Computed values

With DFT (r2SCAN), we obtain for Hf4Rh3Cu (space group #139) a cell volume (Z = 2) of 274.4 Å³ and a volume per atom of 17.15 Å³.
Calculations on SiSn (space group #186) with DFT (PBEsol) yield a cell volume of 107.8 Å³ and a number of formula units Z of 2.
Calculations on Zr4TiO10 (space group R-3m) with rigid-ion Morse (force field) yield a cell volume (hexagonal axes) of 486.8 Å³ and a number of atoms in the cell of 45.
Calculations on K3ScV2O8 (space group #164) with CHGNet 0.3.0 (machine-learned potential) yield a cell volume of 226.3 Å³ and a number of formula units Z of 1.
Calculations on Zn2Ga2C3 (space group #160) with optB88-vdW yield a cell volume (hexagonal axes, 21 atoms) of 269.5 Å³.
With r2SCAN+U, we obtain for Cu4OsNb3O12 (space group #148) a cell volume (hexagonal axes, Z = 12) of 2618 Å³.
With r2SCAN+rVV10, we obtain for C13H19N3O2 (space group P21) a cell volume (74 atoms) of 617.2 Å³.
With PBE+D3(BJ), we obtain for ScBi2SbS6 (space group #160) a cell volume (hexagonal axes, 30 atoms) of 714.4 Å³ and a volume per atom of 23.81 Å³.